We ran vdW-DF on γ-titanium aluminide (space group P4/mmm, No. 123) and found that its volume of the unit cell (2 atoms) is 33.62 Å³.
When LiH2OCl (space group Pmma) is calculated with LDA, the unit cell volume is 101.4 Å³ and the number of atoms in the cell is 10.
We ran r²SCAN on Ga6Ge5 (space group R-3c, No. 167) and found that its unit cell volume (hexagonal axes) is 1327 Å³ and its number of formula units Z is 6.
We ran r²SCAN+SOC on Cr3Si-type Mo3Sn and found that its unit-cell volume (Z = 2) is 132.2 Å³.
We ran r²SCAN+rVV10 on LiSr2SiCl (space group P63/mmc) and found that its unit-cell volume (10 atoms) is 267.8 Å³.
We ran r²SCAN on Y2PtZn (space group P21/m, No. 11) and found that its cell volume V (Z = 2) is 181.0 Å³.
When ordered In0.5Ga0.5P (space group P3m1, No. 156) is calculated with GGA-PBEsol, the unit-cell volume is 90.78 Å³ and the number of atoms in the cell is 4.
When ZrTaSnS6 (space group Cm) is calculated with PBE+D3(BJ), the cell volume (18 atoms) is 381.6 Å³.
When Ta3Ir (space group Pm-3n, No. 223) is calculated with PET-OMAD-S (machine-learned potential), the unit cell volume (Z = 2) is 133.7 Å³.
We ran GGA-PBE on HfTi2O6 (space group P-3m1, No. 164) and found that its cell volume V is 89.87 Å³ and its number of formula units Z is 1.
When LiICl2 (space group R-3m) is calculated with PBE+D4, the cell volume (hexagonal axes, 12 atoms) is 377.6 Å³ and the volume per atom is 31.47 Å³.
We ran GGA-PBEsol on Mg2Pb3S4Se (space group Imm2, No. 44) and found that its unit cell volume (Z = 2) is 463.8 Å³ and its volume per atom is 23.19 Å³.
We ran MACE-MPA-0 (machine-learned potential) on K2TaNbO6 (space group Imm2, No. 44) and found that its unit cell volume is 268.1 Å³ and its number of formula units Z is 2.
We ran HSE06+D3 on Tl2AlSe2Br (space group I-4m2, No. 119) and found that its cell volume is 318.4 Å³ and its number of formula units Z is 2.
We ran SCAN on NaCl-type strontium selenide and found that its cell volume (Z = 4) is 246.4 Å³.
When KYNi3As3O (space group P4/nmm, No. 129) is calculated with r²SCAN, the volume of the conventional unit cell (36 atoms) is 647.3 Å³.
When Ag2SnCl6 (space group R-3, No. 148) is calculated with GGA-PBEsol (remark: doubtful: two programs disagree under PBEsol), the cell volume V (hexagonal axes) is 706.2 Å³, the number of formula units Z is 3 and the volume per atom is 26.15 Å³.
We ran r²SCAN on lanthanum copper oxytelluride (LaCuOTe) (space group P4/nmm, No. 129) and found that its volume of the unit cell is 163.7 Å³, its number of atoms in the cell is 8 and its volume per atom is 20.46 Å³.
When AcRhSbO (space group P4/nmm) is calculated with r²SCAN, the volume of the conventional unit cell (8 atoms) is 172.6 Å³ and the volume per atom is 21.58 Å³.
When Ge3Si (space group P3m1, No. 156) is calculated with rSCAN, the volume of the unit cell is 88.64 Å³ and the number of formula units Z is 1.
We ran r²SCAN+SOC on TiW2Nb3C3 (space group R3, No. 146) and found that its cell volume V (hexagonal axes, Z = 3) is 358.4 Å³.
We ran r²SCAN on Tb2Al (space group Pnma, No. 62) and found that its unit-cell volume is 318.4 Å³ and its number of atoms in the cell is 12.
When Pb7Si (space group P3m1, No. 156) is calculated with r²SCAN, the conventional cell volume (Z = 1) is 310.3 Å³.
When Sr2Cu6As5 (space group I4/mmm) is calculated with r²SCAN, the conventional cell volume is 464.9 Å³, the number of formula units Z is 2 and the volume per atom is 17.88 Å³.
We ran GGA-PBE on TmIr3B (space group Pm-3m, No. 221) and found that its unit cell volume is 74.05 Å³, its number of formula units Z is 1 and its volume per atom is 14.81 Å³.
When InZr2Te4 (space group P2/m) is calculated with r²SCAN, the unit-cell volume (7 atoms) is 238.6 Å³ and the volume per atom is 34.09 Å³.
We ran HSE on ordered HgSe0.125Te0.875 (space group Pmm2, No. 25) and found that its unit cell volume is 553.6 Å³, its number of atoms in the cell is 16 and its volume per atom is 34.60 Å³.
We ran r²SCAN+rVV10 on Rb5Bi4 (space group C2/m, No. 12) and found that its unit cell volume is 826.9 Å³ and its number of formula units Z is 2.
We ran GGA-PBEsol on NbMo3 (space group Cmmm) and found that its unit cell volume (8 atoms) is 126.5 Å³.
When Cs2K2CdP2 (space group R-3m, No. 166) is calculated with HSE, the cell volume V (hexagonal axes, 21 atoms) is 870.3 Å³.
When TaW3 (space group P4/mmm, No. 123) is calculated with HISS, the unit cell volume is 64.63 Å³ and the number of atoms in the cell is 4.
We ran r²SCAN on Ba3Pd2Au3 (space group Cmcm, No. 63) and found that its unit-cell volume (Z = 4) is 928.3 Å³.